DFT results

Calculations on a vacancy on the Al sublattice (V_{Al}) in AlSiSe3 (space group P-31m, No. 162) (in the growth limit that most favours this defect) with r²SCAN+rVV10 with HSE06 band edges (remark: further charges may be stable) yield an E_f(q = 0, EF = E_VBM) of 4.08 eV, an E_f(q = -2, EF = E_VBM) of 5.56 eV and an E_f(q = -3, EF = E_VBM) of 7.45 eV.

With r²SCAN+rVV10 with HSE06 band edges, we obtain for N on As's site in Ba3As14 (space group P21/c) (site 4e at 0.39 0.56 0.82, in the growth that favours it most) (remark: further charges may be stable) an E_f(q = 0, EF = E_VBM) of 1.79 eV.

With r²SCAN with HSE06 band edges, we obtain for O on P's site in Ca3Al2P4 (space group C2/c) (site 8f at 0.16 0.09 0.94, in the growth that favours it most) (remark: further charges may be stable) an E_f(q = +1, EF = E_VBM) of 0.08 eV, an E_f(q = 0, EF = E_VBM) of 1.86 eV and an E_f(q = -1, EF = E_VBM) of 3.55 eV.

With r²SCAN with HSE06 band edges, we obtain for a Si-on-P substitution (Si_{P}) in Au3SnP7 (space group P2_1/m, No. 11) (4f (0.17, 0.08, 0.83), growth limit minimizing the defect's ΔHf) an E_f(q = 0, EF = E_VBM) of 0.49 eV and an E_f(q = -1, EF = E_VBM) of 0.50 eV.

With r²SCAN+rVV10 with HSE06 band edges, we obtain for an O-on-S substitution (O_{S}) in 2H-GaS (in the growth limit that most favours this defect) an E_f(q = +1, EF = E_VBM) of 1.25 eV, an E_f(q = 0, EF = E_VBM) of 0.70 eV, an E_f(q = -1, EF = E_VBM) of 3.26 eV and an E_f(q = -2, EF = E_VBM) of 5.86 eV.

Calculations on a F-on-O substitution (F_{O}) in SiO2 (space group Cc, No. 9) (4a position (0.44, 0.44, 0.02), optimal growth conditions for forming this defect) with r²SCAN with HSE06 band edges yield an E_f(q = +1, EF = E_VBM) of -2.69 eV, an E_f(q = 0, EF = E_VBM) of 2.14 eV and an E_f(q = -1, EF = E_VBM) of 7.22 eV.

Calculations on an As-on-Si substitution (As_{Si}) in Cd2GeSiP4 (space group I-4, No. 82) (in the growth limit that most favours this defect) with r²SCAN with HSE06 band edges yield an E_f(q = +1, EF = E_VBM) of 0.26 eV, an E_f(q = 0, EF = E_VBM) of 1.64 eV and an E_f(q = -1, EF = E_VBM) of 3.29 eV.

With r²SCAN with HSE06 band edges, we obtain for an interstitial H atom (H_{i}) in Ca2Al2O5 (space group Fmmm, No. 69) (in the growth limit that most favours this defect) an E_f(q = +1, EF = E_VBM) of -1.06 eV and an E_f(q = -1, EF = E_VBM) of 4.79 eV.

With r²SCAN+rVV10 with HSE06 band edges, we obtain for a Li-on-Zn substitution (Li_{Zn}) in HgZn2Te3 (space group Cc, No. 9) (4a position (0.0, 0.25, 0.5), optimal growth conditions for forming this defect) an E_f(q = 0, EF = E_VBM) of 0.72 eV and an E_f(q = -1, EF = E_VBM) of 0.75 eV.

Calculations on a vacancy on the Ga sublattice (V_{Ga}) in BaGa2Se4 (space group Cccm, No. 66) (in the growth limit that most favours this defect) with r²SCAN+rVV10 with HSE06 band edges yield an E_f(q = -3, EF = E_VBM) of 7.42 eV.

With r²SCAN with HSE06 band edges, we obtain for Sc vacancy in YScO3 (space group Pnma) (in the growth that favours it most) (remark: further charges may be stable) an E_f(q = +1, EF = E_VBM) of 4.56 eV, an E_f(q = 0, EF = E_VBM) of 6.24 eV, an E_f(q = -1, EF = E_VBM) of 7.43 eV, an E_f(q = -2, EF = E_VBM) of 8.23 eV and an E_f(q = -3, EF = E_VBM) of 9.62 eV.

With r²SCAN with HSE06 band edges, we obtain for N on Ge's site in Sr7GeN6 (space group Pbcn) (in equilibrium with the phases into which the crystal would decompose) an E_f(q = -1, EF = E_VBM) of 6.45 eV, an E_f(q = -2, EF = E_VBM) of 8.65 eV and an E_f(q = -3, EF = E_VBM) of 11.15 eV.

Calculations on a vanadium-on-Ga substitution in AgGaSiSe4 (space group I-4, No. 82) (in the growth limit that most favours this defect) with r²SCAN+rVV10 with HSE06 band edges yield an E_f(q = +2, EF = E_VBM) of 0.40 eV, an E_f(q = +1, EF = E_VBM) of 0.21 eV, an E_f(q = 0, EF = E_VBM) of 0.71 eV, an E_f(q = -1, EF = E_VBM) of 2.48 eV, an E_f(q = -2, EF = E_VBM) of 5.39 eV and an E_f(q = -3, EF = E_VBM) of 7.91 eV.

Calculations on a Na-on-K substitution (Na_{K}) in K2HfH6 (space group P-62m, No. 189) (equilibrated with the crystal's decomposition phases) with r²SCAN with HSE06 band edges yield an E_f(q = 0, EF = E_VBM) of 0.25 eV and an E_f(q = -1, EF = E_VBM) of 5.34 eV.

With r²SCAN with HSE06 band edges, we obtain for C on O's site in Y2Mo4O15 (space group P21/c) (site 4e at 0.26 0.64 0.38, in the growth that favours it most) (remark: further charges may be stable) an E_f(q = +4, EF = E_VBM) of -3.95 eV, an E_f(q = +3, EF = E_VBM) of -1.58 eV, an E_f(q = +2, EF = E_VBM) of 0.52 eV, an E_f(q = +1, EF = E_VBM) of 3.35 eV, an E_f(q = 0, EF = E_VBM) of 6.57 eV and an E_f(q = -1, EF = E_VBM) of 10.49 eV.

With r²SCAN with HSE06 band edges, we obtain for Ge vacancy in Li2CaGeO4 (space group I-42m) (in the growth that favours it most) (remark: further charges may be stable) an E_f(q = -2, EF = E_VBM) of 11.45 eV, an E_f(q = -3, EF = E_VBM) of 14.86 eV and an E_f(q = -4, EF = E_VBM) of 18.71 eV.

Calculations on a vacancy on the S sublattice (V_{S}) in Cd3SeS2 (space group Fdd2, No. 43) (8a position (0, 0, 0.13), optimal growth conditions for forming this defect) with r²SCAN+rVV10 with HSE06 band edges (remark: further charges may be stable) yield an E_f(q = +2, EF = E_VBM) of -0.67 eV, an E_f(q = +1, EF = E_VBM) of 0.86 eV and an E_f(q = 0, EF = E_VBM) of 1.29 eV.

With r²SCAN+rVV10 with HSE06 band edges, we obtain for a Mo-on-W substitution (Mo_{W}) in 3R-WS2 (in the growth limit that most favours this defect) (remark: further charges may be stable) an E_f(q = 0, EF = E_VBM) of -0.04 eV.

Calculations on In on Cd's site in Cd3BeS4 (space group P-43m) (in the growth that favours it most) with r²SCAN with HSE06 band edges (remark: further charges may be stable) yield an E_f(q = +1, EF = E_VBM) of -1.81 eV and an E_f(q = -1, EF = E_VBM) of 3.78 eV.

With r²SCAN+rVV10 with HSE06 band edges, we obtain for a Th antisite on the Cu site (Th_{Cu}) in TlCuThSe3 (space group Cmcm, No. 63) (in the growth limit that most favours this defect) an E_f(q = +3, EF = E_VBM) of 0.76 eV, an E_f(q = +2, EF = E_VBM) of 1.72 eV, an E_f(q = +1, EF = E_VBM) of 3.25 eV, an E_f(q = 0, EF = E_VBM) of 5.00 eV and an E_f(q = -3, EF = E_VBM) of 11.78 eV.

With r²SCAN with HSE06 band edges, we obtain for a P-on-N substitution (P_{N}) in orthorhombic Ta3N5 (8f (0, 0.31, 0.07), at equilibrium with the competing phases the host would decompose into) (remark: further charges may be stable) an E_f(q = +4, EF = E_VBM) of -3.53 eV, an E_f(q = +3, EF = E_VBM) of -1.68 eV and an E_f(q = 0, EF = E_VBM) of 3.57 eV.

Calculations on a Ga interstitial (Ga_{i}) in InGaS3 (space group Cmc2_1, No. 36) (in the growth limit that most favours this defect) with r²SCAN+rVV10 with HSE06 band edges (remark: further charges may be stable) yield an E_f(q = +3, EF = E_VBM) of -3.41 eV, an E_f(q = +2, EF = E_VBM) of -1.48 eV and an E_f(q = +1, EF = E_VBM) of -0.21 eV.

Calculations on a Sb-on-Sn substitution (Sb_{Sn}) in LiNbO3-type ZnSnO3 (in the growth limit that most favours this defect) with r²SCAN with HSE06 band edges yield an E_f(q = +1, EF = E_VBM) of -3.01 eV.

With r²SCAN with HSE06 band edges, we obtain for an interstitial Mg atom (Mg_{i}) in B-Ta2O5 (space group C2/c, No. 15) (in the growth limit that most favours this defect) (remark: further charges may be stable) an E_f(q = +2, EF = E_VBM) of -7.02 eV.

Calculations on a Ta interstitial (Ta_{i}) in TaVO5 (space group P2_1/c, No. 14) (in the growth limit that most favours this defect) with r²SCAN with HSE06 band edges (remark: further charges may be stable) yield an E_f(q = +5, EF = E_VBM) of -10.82 eV and an E_f(q = +4, EF = E_VBM) of -8.16 eV.

Calculations on an Al-on-Mg substitution (Al_{Mg}) in Ca3MgO4 (space group Cmmm, No. 65) (in the growth limit that most favours this defect) with r²SCAN with HSE06 band edges yield an E_f(q = +1, EF = E_VBM) of -2.99 eV and an E_f(q = -1, EF = E_VBM) of 7.59 eV.

With r²SCAN+rVV10 with HSE06 band edges, we obtain for a N-on-Te substitution (N_{Te}) in hexagonal GaTe (space group P6_3/mmc, No. 194) (in the growth limit that most favours this defect) an E_f(q = 0, EF = E_VBM) of 2.29 eV and an E_f(q = -1, EF = E_VBM) of 2.32 eV.

Calculations on a vacancy on the Se sublattice (V_{Se}) in SiSe2 (space group P2_1/c, No. 14) (at (0.16, 0.03, 0.2), Wyckoff 4e, for the growth condition that minimizes the defect's E_f) with r²SCAN+rVV10 with HSE06 band edges (remark: further charges may be stable) yield an E_f(q = +2, EF = E_VBM) of 0.61 eV, an E_f(q = +1, EF = E_VBM) of 1.68 eV and an E_f(q = 0, EF = E_VBM) of 1.09 eV.

With r²SCAN with HSE06 band edges, we obtain for a Be-on-B substitution (Be_{B}) in Sr6CaHf(BO3)6 (space group R-3, No. 148) (in the growth limit that most favours this defect) an E_f(q = +1, EF = E_VBM) of 1.03 eV, an E_f(q = 0, EF = E_VBM) of 2.33 eV and an E_f(q = -1, EF = E_VBM) of 3.76 eV.

With r²SCAN+rVV10 with HSE06 band edges, we obtain for an O interstitial (O_{i}) in In2MoO4(TeO3)2 (space group P2_1/c, No. 14) (in the growth limit that most favours this defect) an E_f(q = +2, EF = E_VBM) of 0.41 eV, an E_f(q = +1, EF = E_VBM) of 2.08 eV, an E_f(q = 0, EF = E_VBM) of 2.94 eV, an E_f(q = -1, EF = E_VBM) of 5.36 eV and an E_f(q = -2, EF = E_VBM) of 7.29 eV.

With r²SCAN with HSE06 band edges, we obtain for a Mg antisite on the La site (Mg_{La}) in LaMg2NbN4 (space group Pmn2_1, No. 31) (in the growth limit that most favours this defect) (remark: further charges may be stable) an E_f(q = 0, EF = E_VBM) of 2.46 eV and an E_f(q = -1, EF = E_VBM) of 2.81 eV.

Calculations on a vacancy on the Mg sublattice (V_{Mg}) in MgBe2Te3 (space group Cc, No. 9) (in the growth limit that most favours this defect) with r²SCAN+rVV10 with HSE06 band edges (remark: further charges may be stable) yield an E_f(q = -1, EF = E_VBM) of 2.15 eV and an E_f(q = -2, EF = E_VBM) of 3.43 eV.